Crystal	Space group	Case	Method	Position of the strongest Raman peak between 700 and 1400 cm⁻¹ [cm^-1]	Raman efficiency of the most intense line between 700 and 1400 cm⁻¹ [10⁻⁹ per cm and steradian]	Differential Raman cross-section per unit volume summed over all non-LO lines between 700 and 1400 cm⁻¹ [10⁻⁹ per cm and steradian]	Integrated intensity of the strongest Raman peak between 700 and 1400 cm⁻¹ relative to the whole spectrum [%]	ω_max(Γ) without LO-TO splitting [cm^-1]
Tl2SeO4	No. 62	window: 700 1400	r²SCAN+rVV10	812	452.3	988.7	32	855
Sr2VO5H	No. 14	window: 700 1400	r2SCAN	848	91.5	196.5	17	3517